Calculated properties

Na7Li in P4/nmm was studied in r2SCAN meta-GGA, where its unit cell volume equals 567.7 Å³, its number of atoms in the cell equals 16 and its volume per atom equals 35.48 Å³.

BaGeCl₄ in C2/c was studied in vdW-DF-cx, where its conventional cell volume equals 672.5 Å³, its number of formula units Z equals 4 and its volume per atom equals 28.02 Å³.